With r2SCAN+SOC, we obtain for SnW2O8 [No. 13] a valence-band spin splitting of 0.00 meV, a linear spin-splitting coefficient for holes of 0.00 eV Å, a magnitude of the conduction-band spin splitting of 0.00 meV and a conduction-band spin-splitting coefficient α of 0.00 eV Å.

With r2SCAN+rVV10, we obtain for KBa4Sb3 [Pnma] a magnetic moment of 0.00 μB per atom.

Calculations on Ga3AsS3 [No. 25] with r2SCAN yield a calculated smallest valence-to-conduction band separation at the same k-point of 1.67 eV.

Calculations on HfNAt [No. 59] with HSE06 yield a calculated energy gap of 1.94 eV.

Calculations on Zn_Ga-Zn_Ga in beta-Ga2O3 with r2SCAN yield a binding energy of the complex (Zn_Ga⁰ + Zn_Ga⁰ ⇌ (Zn_Ga–Zn_Ga)⁰, positive = bound) of 0.39 eV, a binding energy of the complex (Zn_Ga¹⁻ + Zn_Ga⁰ ⇌ (Zn_Ga–Zn_Ga)¹⁻, positive = bound) of 0.25 eV and a binding energy of the complex (Zn_Ga¹⁻ + Zn_Ga¹⁻ ⇌ (Zn_Ga–Zn_Ga)²⁻, positive = bound) of -0.35 eV.

Calculations on C19H10O3 [No. 2] with r2SCAN+rVV10 yield an energy above the convex hull of 233 meV per atom, a crystal binding energy relative to isolated atoms of 5.68 eV atom⁻¹ and a crystal density of 1.59 g cm⁻³.

With WC, we obtain for CaAlIn [No. 139] (remark: doubtful: it includes the strain energy of another functional's geometry) a formation energy per atom of -0.31 eV atom⁻¹.

With LDA, we obtain for ZrNiSi2 [Pmma] (on the lattice of ZrTiSi2) a DOS within ~0.4 eV of EF of 0.438 states/eV per atom.

With r2SCAN, we obtain for GdAgOSe [No. 129] a formation energy per atom of -2.13 eV atom⁻¹.

With r2SCAN with HSE06 band edges, we obtain for Va_O in SrLa2O4 [No. 227] (remark: further charges may be stable) a number of singly occupied orbitals in the +2 charge state of 0.00, a number of singly occupied orbitals in the +1 charge state of 1 and a number of singly occupied orbitals in the 0 charge state of 0.00.

With r2SCAN, we obtain for the 99Ru Mössbauer spectrum of Sc8Ru2Ga [No. 44] a δ(Ru) relative to metallic Ru of 0.16 mm/s, a Ru Mössbauer quadrupole coupling constant e²qQ of 0.52 mm/s, a principal component of the electric field gradient at the ruthenium site of 6.65 ×10²¹ V/m² and an EFG asymmetry parameter η at the Ru site of 0.50.

Calculations on Ca2SnBi2 [No. 194] with r2SCAN+rVV10 yield a nearest-neighbour Sn–Bi distance of 2.98 Å and a nearest-neighbour Ca–Bi distance of 3.29 Å.

Calculations on Pd5Al [No. 12] with PET-MAD-S 1.6 (machine-learned potential) yield a formation energy per atom of -0.44 eV atom⁻¹.

Calculations on Ag2Hf3OF12 [No. 166] with r2SCAN yield a density-of-states mass of conduction electrons of 0.75 m₀, a Nc at 300 K of 1.6e+19 cm⁻³, an energy separation between the two lowest conduction bands of 1.14 eV, a valence-band hole effective mass of 27 m₀, an effective hole mass for density of states calculations of 23 m₀ and an effective density of states in the valence band at 300 K of 2.8e+21 cm⁻³.

With r2SCAN+SOC, we obtain for electrons in BaCa2As2 [No. 164] a Seebeck coefficient α for a doping density of 1e+18/cm³ at 900 K of -676 μV K⁻¹, a Seebeck coefficient α for a doping density of 1e+19/cm³ at 900 K of -478 μV K⁻¹, a Seebeck coefficient α for a doping density of 1e+20/cm³ at 900 K of -283 μV K⁻¹ and a Seebeck coefficient α for a doping density of 1e+21/cm³ at 900 K of -111 μV K⁻¹.

Calculations on holes in Cu4In3AlSe8 [No. 1] with r2SCAN+SOC (remark: The undoped crystal's own electrons and holes change the coefficient by 10 μV/K or more up to 10¹⁹ per cm³ at 600 K and up to 10²⁰ at 900 K, and the second set's often at heavier doping and lower temperature too. Those values, of which some even have their sign reversed, hang on the gap, and on giving electrons and holes the same relaxation time. r2SCAN usually makes a gap too narrow. HSE06 gives these bands a gap of 1.01 eV) yield a Seebeck coefficient α for a doping density of 1e+18/cm³ at 900 K of -135 μV K⁻¹, a Seebeck coefficient α for a doping density of 1e+19/cm³ at 900 K of 16 μV K⁻¹, a Seebeck coefficient α for a doping density of 1e+20/cm³ at 900 K of 316 μV K⁻¹ and a Seebeck coefficient α for a doping density of 1e+21/cm³ at 900 K of 153 μV K⁻¹.

With r2SCAN, we obtain for Ba4GaSi3 [No. 25] a formation energy per atom of -0.51 eV atom⁻¹.

Calculations on Cs4TlF5 [I4] with r2SCAN yield a density-of-states mass of conduction electrons of 3.7 m₀, a Nc at 300 K of 1.8e+20 cm⁻³, an energy separation between the two lowest conduction bands of 0.27 eV, a valence-band hole effective mass of 3.2 m₀, an effective hole mass for density of states calculations of 7.0 m₀ and an effective density of states in the valence band at 300 K of 4.6e+20 cm⁻³.

Calculations on ScBS3 [R-3c] with LDA yield an average volume per atom of 18.2 Å³/atom.

Calculations on Ba3Si6O12N2 [No. 147] with r2SCAN yield a ∂Eg/∂p of 41.1 meV/GPa, a calculated band-gap deformation potential dE_g/d ln V of -3.10 eV, a calculated dE_g^dir/d ln V of -4.06 eV and a bulk modulus B of 75.5 GPa.

Calculations on La12Ni6Bi [No. 204] with r2SCAN yield a Bi 6s PDOS per atom integrated over occupied states of 1.7, an occupied Bi 6s band center relative to the Fermi level of -10.97 eV, a Bi 6p PDOS per atom integrated over occupied states of 3.7 and an occupied Bi 6p band center relative to the Fermi level of -2.59 eV.

With r2SCAN, we obtain for Hf4PdPt [No. 123] (remark: metallic, and in good metals electrons carry most of the heat) an electronic contribution to the thermal conductivity at 300 K (Wiedemann–Franz law) of 44 W/(m·K), a bulk modulus divided by modulus of rigidity of 2.43, a speed of sound (longitudinal) of 4.01 km s⁻¹, a transverse sound velocity of 2.07 km s⁻¹, an average elastic wave velocity vm of 2.32 km s⁻¹, a Debye temperature θD of 257 K and a minimum lattice thermal conductivity κ_min of 0.63 W/(m·K).

Calculations on C20H10F8O4 [P-1] with r2SCAN+rVV10 shifted to the HSE06 gap yield a long-wavelength refractive index of 1.75, an electronic contribution to the dielectric constant of 3.07, a n(589 nm) of 1.82, a birefringence in the long-wavelength limit of 0.242, a birefringence at a wavelength of 589 nm of 0.318 and an Abbe number Vd of 12.

Calculations on Ta5S8 [No. 194] with r2SCAN yield an average volume per atom of 18.4 Å³/atom.